Task: estimate the r²SCAN with HSE06's opening result for amorphous SiO₂/largely crystalline HfO₂ with a layer of In-Lu oxide containing 75% In and 25% Lu (remark: a learned potential made the glass).
Answer: calculated slab gap 4.009 eV

Task: estimate the r²SCAN with HSE06's opening result for amorphous SiO₂/largely crystalline HfO₂ with a layer of Eu-Pr oxide containing 75% Eu and 25% Pr (remark: a learned potential made the glass; 4f levels left out).
Answer: calculated slab gap 5.051 eV